Simulation summary

## In2Se3 (indium(III) selenide) [I41/amd, tetragonal]
r2SCAN+rVV10 results
mean Bader charge (In): 1.23 e
mean Bader charge (Se): -0.82 e

## SnO (tin monoxide) [Pca21, orthorhombic]
r2SCAN+rVV10 results
bulk over shear modulus: 1.13
longitudinal sound speed: 2.70 km/s
transverse sound speed: 1.72 km/s
mean sound speed: 1.89 km/s
Debye temperature: 211 K
minimum lattice thermal conductivity: 0.48 W/(m K)
measured: SnO (P4/nmm): Debye temperature = 229 K (for Sn, Mössbauer Debye temperature of Sn site, Mössbauer spectroscopy)

## Y2Pd5Cu2Zn [P4/mbm, tetragonal]
r2SCAN results
states at the Fermi level: 0.36 per eV per atom

## Np2O2BrCl [P4mm]
r2SCAN results
energy above hull: 0.0 meV/atom
cohesive energy: 5.91 eV/atom
density: 8.78 g/cm³
formation energy with spin-orbit coupling: -2.990 eV/atom

## fluorite-type PtSn2, Lu_Sn, on 1 of 16 sublattice sites
TM results
remark: doubtful: it includes the strain energy of another functional's geometry
substitution energy: -1.46 eV

## BaMgF4 (barium magnesium fluoride) [Cmc21, orthorhombic], O_F, Wyckoff position 4a (0, 0.48, 0.35)
r2SCAN with HSE06 band edges results
emission width at 300 K (electron capture at charge 0): 0.82 eV

## Sr2Rh3ZnGa4 [P-4m2, tetragonal]
r2SCAN results
absorption of a small sphere in water (400 to 700 nm): 23 μm²/μm³
absorption of a small sphere in water (700 to 1350 nm): 5.0 μm²/μm³

## Fe13Ge2 [P-1]
r2SCAN results
elastic constant (C45): -2.7 GPa
elastic constant (C46): 8.5 GPa
elastic constant (C56): 4.2 GPa

## MgZn2O3 [Cc, monoclinic], N_O (site 1 of 3), on 1 of 18 sublattice sites
PBEsol results
net spin moment of the cell: 1 μB
largest spin moment on one atom: 0.482 μB

## Ba6Ga10Al2O23(O2) [C2, monoclinic]
r2SCAN results
formation energy: -2.51 eV per atom

## Sr3Mo2N6 [Imm2, orthorhombic]
r2SCAN results
bulk modulus: 64 GPa

## RbNaNbCl6 [P-31c, trigonal]
r2SCAN+rVV10 results
energy above hull: 57 meV/atom
cohesive energy: 3.72 eV/atom
density: 2.49 g/cm³

## Ag3ZrF7 [Cm]
r2SCAN shifted to the HSE06 gap results
onset of direct absorption at 1 per μm: 3.92 eV
computed onset above band gap: 0.36 eV
onset of direct absorption at 10 per μm: 4.72 eV
direct absorption at 589 nm: 0.00 per μm
efficiency of an ideal solar cell 0.5 μm thick by direct absorption: 0.3 %

## Hf2TiNiPd3As4 [Pm, monoclinic]
r2SCAN results
computed band gap: 0.00 eV

## MgY2Au [P4/mmm, tetragonal]
PBEsol results
bulk modulus: 59 GPa

## FeCo5Al4 [P4/mmm, tetragonal]
r2SCAN results
log moment slope with log volume: 1.13
hydrostatic bulk modulus: 190 GPa

## Ca6Sb3O2 [I4/mmm, tetragonal]
r2SCAN+rVV10 results
reflectance (450 nm): 24 %
reflectance (550 nm): 21 %
reflectance (633 nm): 15 %
reflectance (650 nm): 14 %

## AgCu2PS4 [Pmn21, orthorhombic], holes
HSE06 with spin–orbit coupling results
highest power factor over relaxation time (with a coefficient of at least 100 microvolt per K, 300 K): 3.7 ×10¹⁰ W/(m K² s)

## NaScSi2O6 [C2/c]
r2SCAN results
bulk over shear modulus: 1.74
longitudinal sound speed: 7.85 km/s
transverse sound speed: 4.48 km/s
mean sound speed: 4.98 km/s
Debye temperature: 659 K
minimum lattice thermal conductivity: 1.8 W/(m K)

## TbAl2Ge2 [P-3m1, trigonal]
r2SCAN results
states at the Fermi level per eV per atom of its element (Tb 5d): 0.65
states at the Fermi level per eV per atom of its element (Al 3p): 0.12
states at the Fermi level per eV per atom of its element (Ge 4s): 0.036
states at the Fermi level per eV per atom of its element (Ge 4p): 0.10

## GaVO4 (gallium vanadate) [I-4, tetragonal]
PBEsol results
lowest optical phonon at the zone centre (negative if imaginary): 65.35 cm⁻¹
mean electronic relative permittivity: 2.869
long-wavelength refractive index (mean over directions): 1.694
birefringence (extraordinary less ordinary index): 0.009

## Zr3Ag2Zn [P4/mmm, tetragonal]
r2SCAN results
width of hyperbolic range: 0.00 eV
mean interband ε2 from 800 to 2500 nm: 42

## PdP2F12 [P-1, triclinic]
r2SCAN+rVV10 results
formation energy: -2.48 eV per atom

## Mg8RhGe2 [C2/m]
r2SCAN results
interband ε2 (0.5 eV): 33
interband ε2 (0.75 eV): 24
interband ε2 (1 eV): 25
interband ε2 (1.25 eV): 34
interband ε2 (1.5 eV): 34
interband ε2 (2 eV): 30

## La2Ni2In [P4/mbm, tetragonal]
r2SCAN, for the best-conducting or the mean polarisation results
remark: above a zero of ε1 at 1.17 eV that is too damped to count
energy of the lowest plasmon for the best-conducting or the mean polarisation: 12.28 eV

## MnGe6Se8 [R-3, rhombohedral]
r2SCAN+rVV10 results
effective density of valence states at 300 K: 1.5e+19 per cm³
distance to the next valence band of its spin: 0.50 eV
distance to the valence top of the other spin: 0.09 eV

## CuSiS2Se [C2/m], +3.6% biaxial strain in the (001) plane, other dimensions held
r2SCAN+rVV10 results
mean distance to the nearest neighbour: 2.208 Å
shortest distance from Se to its first shell of neighbours: 2.283 Å
longest distance from Se to its first shell of neighbours: 2.452 Å

## a-LaSiO (atomic ratio La:Si:O = 18.2:18.2:63.6), C_i, ⟨…⟩ over sites
HSE06 results
remark: this method missed its lab check; a learned potential made the glass
vertical level above valence band (charge +1 to +2): 1.85 eV
vertical level below conduction band (charge +1 to +2): 3.98 eV
vertical level above valence band (charge +1 to 0): 5.31 eV
vertical level below conduction band (charge +1 to 0): 0.54 eV
vertical level above valence band (charge 0 to +1): 1.23 eV
vertical level below conduction band (charge 0 to +1): 4.61 eV

## CaGdO2 [R-3m, rhombohedral]
r2SCAN results
formation energy: -3.05 eV per atom

## Sc3Ni2Cu2 [C2/m]
r2SCAN results
remark: metallic, and in good metals electrons carry most of the heat
bulk over shear modulus: 3.87
longitudinal sound speed: 4.95 km/s
transverse sound speed: 2.17 km/s
mean sound speed: 2.45 km/s
Debye temperature: 290 K
minimum lattice thermal conductivity: 0.82 W/(m K)

## Ni6In2SnSb [P-6m2, hexagonal]
PBEsol results
density of states within about 0.4 eV of the Fermi level: 0.636 states/eV per atom

## TaNb2V3Mn6 [Cmmm, orthorhombic]
PBEsol results
remark: doubtful: it relaxed to a cell whose proportions differ from the given one's by over 8%
longitudinal speed of sound in a polycrystal: 6.481 km/s
transverse speed of sound in a polycrystal: 3.351 km/s
elastic Debye temperature: 479.0 K